DFT results

At the DFT-r2SCAN level, the (10-11) surface of HfZrCN [R3m] (ending in half a plane of N over Hf and, on the other side, ending in half a plane of N over Zr) shows a surface energy γ̄ (mean of top and bottom surfaces) of 2.62 J/m2 and an average of the principal surface stresses (mean of both faces, tension positive) of -0.2 N/m.
According to DFT-r2SCAN, tetragonal SrSnO₃ (1 1 0) (outermost layer Sr₂O₂, subsurface O and, on the other side, outermost layer O, subsurface Sn₂O₂) has a surface energy γ̄ (mean of top and bottom surfaces) of 1.31 J/m2, a height of occupied surface states above the valence-band maximum (VBM) of 0.33 eV, an unoccupied surface-state position below the conduction band edge of 1.14 eV and an average of the principal surface stresses (mean of both faces, tension positive) of 1.9 N/m.
At the DFT-r2SCAN level, orthorhombic Ca1 Ga2 S4 (0 1 0) [Fddd, no. 70] (outermost layer S, subsurface 2 Ca and, on the other side, outermost layer S, subsurface Ga) shows a surface energy γ̄ (mean of top and bottom surfaces) of 0.60 J/m2, a height of occupied surface states above the valence-band maximum (VBM) of 0.41 eV, an unoccupied surface-state position below the conduction band edge of 0.14 eV and an average of the principal surface stresses (mean of both faces, tension positive) of 0.0 N/m.
At the DFT-r2SCAN level, tetragonal Cu2 Ge1 Mg1 Se4 (1 0 1) [I4̄2m, no. 121] (outermost layer Se, subsurface Ge and, on the other side, outermost layer Cu, subsurface Se) shows a surface energy γ̄ (mean of top and bottom surfaces) of 0.60 J/m2 and an average of the principal surface stresses (mean of both faces, tension positive) of 0.4 N/m.
At the r2SCAN+U level, rhombohedral B4 Fe3 O12 Sm1 (112̄3) [R32, no. 155] (outermost layer O, subsurface 2 O and B and, on the other side, outermost layer O, subsurface 2 O, O and Sm) shows a surface energy γ̄ (mean of top and bottom surfaces) of 1.05 J/m2, a height of occupied surface states above the valence-band maximum (VBM) of 0.69 eV, an unoccupied surface-state position below the conduction band edge of 0.55 eV and an average of the principal surface stresses (mean of both faces, tension positive) of 1.2 N/m.
According to r2SCAN+U, monoclinic Co1 F9 Ga2 (1 1 0) [C2/m, no. 12] (outermost layer half a layer of F, subsurface CoF and, on the other side, outermost layer half a layer of F, subsurface GaF) has a surface energy γ̄ (mean of top and bottom surfaces) of 0.66 J/m2, a height of occupied surface states above the valence-band maximum (VBM) of 0.71 eV and an average of the principal surface stresses (mean of both faces, tension positive) of 0.7 N/m.
At the DFT-r2SCAN level, monoclinic La3 S8 Y4 (1 1 0) [C2/m, no. 12] (outermost layer half a layer of La₂Y, subsurface 4 S) shows a surface energy γ̄ (mean of top and bottom surfaces) of 1.07 J/m2 and an average of the principal surface stresses (mean of both faces, tension positive) of 0.3 N/m.
At the DFT-r2SCAN level, the (110) surface of La5Ti5O17 [Pnnm] (ending in O over O (out of Ti2O4), La, half a plane of O, half a plane of O and Ti and, on the other side, ending in half a plane of O over half a plane of O, Ti2O3 (out of Ti2O4), O, 2 La and Ti2O4) shows a surface energy γ̄ (mean of top and bottom surfaces) of 1.32 J/m2 and an average of the principal surface stresses (mean of both faces, tension positive) of 1.6 N/m.
At the DFT-r2SCAN level, orthorhombic Ca2 Pd1 Pt1 Zn1 (1 1 0) [Imm2, no. 44] (outermost layer Zn, subsurface Ca and, on the other side, outermost layer Ca, subsurface PdPt) shows a surface energy γ̄ (mean of top and bottom surfaces) of 1.04 J/m2 and an average of the principal surface stresses (mean of both faces, tension positive) of 1.3 N/m.
According to DFT-r2SCAN, orthorhombic Ir1 Pt1 Si4 Y2 (0 0 1) [Amm2, no. 38] (outermost layer half a layer of Y, subsurface Pt and, on the other side, outermost layer half a layer of Y, subsurface Si) has a surface energy γ̄ (mean of top and bottom surfaces) of 1.74 J/m2 and an average of the principal surface stresses (mean of both faces, tension positive) of 1.5 N/m.
At the DFT-r2SCAN level, tetragonal Ga1 Nb2 Rh2 Sb1 (1 0 1) [I4̄2d, no. 122] (outermost layer half a layer of Rh, subsurface NbSb, Rh and NbGa) shows a surface energy γ̄ (mean of top and bottom surfaces) of 2.09 J/m2 and an average of the principal surface stresses (mean of both faces, tension positive) of 3.0 N/m.
At the DFT-r2SCAN level, monoclinic Co3 Si4 (1 0 0) [C2/m, no. 12] (outermost layer Si, subsurface Co) shows a surface energy γ̄ (mean of top and bottom surfaces) of 1.68 J/m2 and an average of the principal surface stresses (mean of both faces, tension positive) of -0.2 N/m.
At the DFT-r2SCAN level, orthorhombic Cu3 In4 N5 Sr8 (0 0 1) [Immm, no. 71] (outermost layer half a layer of Sr, subsurface In and, on the other side, outermost layer half a layer of Sr, subsurface CuN₂) shows a surface energy γ̄ (mean of top and bottom surfaces) of 0.86 J/m2 and an average of the principal surface stresses (mean of both faces, tension positive) of 0.4 N/m.
At the DFT-r2SCAN level, monoclinic Cu2 In1 S2 Se1 (1 1 0) [Cc, no. 9] (outermost layer Cu, subsurface S and Cu and, on the other side, outermost layer S, subsurface CuSe) shows a surface energy γ̄ (mean of top and bottom surfaces) of 0.49 J/m2 and an average of the principal surface stresses (mean of both faces, tension positive) of 0.0 N/m.
At the DFT-r2SCAN level, hexagonal Au6 In4 Sr1 (112̄0) [P6̄, no. 174] (outermost layer In, subsurface In and Au and, on the other side, outermost layer SrIn, subsurface Au) shows a surface energy γ̄ (mean of top and bottom surfaces) of 0.68 J/m2 and an average of the principal surface stresses (mean of both faces, tension positive) of 0.8 N/m.
According to r2SCAN+rVV10, orthorhombic Bi1 In2 S4 (1 0 1) [Imma, no. 74] (outermost layer In, subsurface In and 4 S and, on the other side, outermost layer In, subsurface 4 S) has a surface energy γ̄ (mean of top and bottom surfaces) of 0.27 J/m2 and an average of the principal surface stresses (mean of both faces, tension positive) of 1.4 N/m.
At the DFT-r2SCAN level, the (10-11) surface of Nb2CAs MAX phase [P63/mmc] (ending in Nb over C and, on the other side, ending in As over Nb and C) shows a surface energy γ̄ (mean of top and bottom surfaces) of 1.96 J/m2 and an average of the principal surface stresses (mean of both faces, tension positive) of 2.3 N/m.
At the r2SCAN+rVV10 level, rhombohedral Sb4 Te3 (0001) [R3̄m, no. 166] (outermost layer Te, subsurface Sb and, on the other side, outermost layer Sb, subsurface Sb) shows a surface energy γ̄ (mean of top and bottom surfaces) of 0.20 J/m2 and an average of the principal surface stresses (mean of both faces, tension positive) of 0.7 N/m.
At the DFT-r2SCAN level, the (10-11) surface of Mg2PtZn3 [R-3m] (ending in Mg over Zn and, on the other side, ending in PtZn2 over Mg) shows a surface energy γ̄ (mean of top and bottom surfaces) of 1.28 J/m2 and an average of the principal surface stresses (mean of both faces, tension positive) of 1.3 N/m.
According to DFT-r2SCAN, monoclinic In4 Sr3 Zn2 (1 0 0) [C2/m, no. 12] (outermost layer Sr, subsurface In and, on the other side, outermost layer In, subsurface Sr) has a surface energy γ̄ (mean of top and bottom surfaces) of 0.65 J/m2 and an average of the principal surface stresses (mean of both faces, tension positive) of 0.0 N/m.
According to DFT-r2SCAN, cubic Cu6 Se8 Sn1 W1 (1 0 0) [F4̄3m, no. 216] (outermost layer half a layer of Cu₂Sn, subsurface 4 Se) has a surface energy γ̄ (mean of top and bottom surfaces) of 0.49 J/m2 and an average of the principal surface stresses (mean of both faces, tension positive) of 0.4 N/m.
At the DFT-r2SCAN level, L21 Ni₂NbAl (1 1 1) (outermost layer Ni, subsurface Nb and, on the other side, outermost layer Al, subsurface Ni) shows a surface energy γ̄ (mean of top and bottom surfaces) of 2.39 J/m2 and an average of the principal surface stresses (mean of both faces, tension positive) of 0.4 N/m.
According to DFT-r2SCAN, hexagonal C3 Ga1 Zr4 (0001) [P6₃/mmc, no. 194] (outermost layer Ga, subsurface Zr and, on the other side, outermost layer Zr, subsurface C) has a surface energy γ̄ (mean of top and bottom surfaces) of 2.06 J/m2 and an average of the principal surface stresses (mean of both faces, tension positive) of 1.7 N/m.
According to DFT-r2SCAN, orthorhombic B4 Nb3 Ti1 (0 0 1) [Pmm2, no. 25] (outermost layer Ti, subsurface B and, on the other side, outermost layer Nb, subsurface B, B, Nb and Nb) has a surface energy γ̄ (mean of top and bottom surfaces) of 3.01 J/m2 and an average of the principal surface stresses (mean of both faces, tension positive) of 4.0 N/m.